Ca2MgAsP (Cmc21), p-type conduction
functional: r²SCAN with spin–orbit coupling
S (600 K, doping 1e+18 cm⁻³): 644 uV/K
S (600 K, doping 1e+19 cm⁻³): 447 uV/K
S (600 K, doping 1e+20 cm⁻³): 259 uV/K
S (600 K, doping 1e+21 cm⁻³): 114 uV/K

magnesium hexafluoroarsenate (P-1), electrons as charge carriers
functional: r²SCAN with spin–orbit coupling
S (600 K, doping 1e+18 cm⁻³): -575 uV/K
S (600 K, doping 1e+19 cm⁻³): -378 uV/K
S (600 K, doping 1e+20 cm⁻³): -190 uV/K
S (600 K, doping 1e+21 cm⁻³): -53 uV/K

Cs4KLiGa2F12 (R-3m), electrons as charge carriers
functional: HSE06 with spin–orbit coupling
S (600 K, doping 1e+18 cm⁻³): -487 uV/K
S (600 K, doping 1e+19 cm⁻³): -292 uV/K
S (600 K, doping 1e+20 cm⁻³): -120 uV/K

SnGeTe2 (Pm), electrons
functional: HSE06 with spin–orbit coupling
S (600 K, doping 1e+19 cm⁻³): -216 uV/K
S (600 K, doping 1e+20 cm⁻³): -139 uV/K
S (600 K, doping 1e+21 cm⁻³): -91 uV/K

CaAl2TiO6 (C2/c), p-type conduction
functional: HSE06 with spin–orbit coupling
remark: The holes are so heavy that they may hop rather than move in bands, which the calculation assumes
S (600 K, doping 1e+18 cm⁻³): 810 uV/K
S (600 K, doping 1e+19 cm⁻³): 612 uV/K
S (600 K, doping 1e+20 cm⁻³): 413 uV/K
S (600 K, doping 1e+21 cm⁻³): 216 uV/K

Ba3Si6O9N4 (P3), electrons as charge carriers
functional: r²SCAN with spin–orbit coupling
S (600 K, doping 1e+18 cm⁻³): -480 uV/K
S (600 K, doping 1e+19 cm⁻³): -285 uV/K
S (600 K, doping 1e+20 cm⁻³): -114 uV/K
S (600 K, doping 1e+21 cm⁻³): -29 uV/K

In6WO12 (R-3), electrons
functional: HSE06 with spin–orbit coupling
S (600 K, doping 1e+18 cm⁻³): -421 uV/K
S (600 K, doping 1e+19 cm⁻³): -229 uV/K
S (600 K, doping 1e+20 cm⁻³): -76 uV/K

tribarium tungstate (P-1), electrons as charge carriers
functional: HSE06 with spin–orbit coupling
S (600 K, doping 1e+18 cm⁻³): -652 uV/K
S (600 K, doping 1e+19 cm⁻³): -454 uV/K
S (600 K, doping 1e+20 cm⁻³): -262 uV/K
S (600 K, doping 1e+21 cm⁻³): -102 uV/K